First-principles data

- hexagonal HfB2, +0.75% (10-10) biaxial strain: DFT-PBEsol theoretical bandgap 0.0 eV; vs experiment: unstrained HfB2 (P6/mmm): band gap 0 eV (a metal, no gap)
- tetragonal LaSe2 (space group P4/nmm): r2SCAN + spin-orbit coupling (remark: The undoped crystal's own electrons and holes change the coefficient by 10 μV/K or more up to 10²⁰ per cm³ at 300 K, up to 10²¹ at 600 K and up to 10²¹ at 900 K, and the second set's often at heavier doping and lower temperature too. Those values hang on the overlap, and on giving electrons and holes the same relaxation time. r2SCAN can close a real gap) intrinsic Seebeck coefficient along the a axis at 600 K 2 μV K⁻¹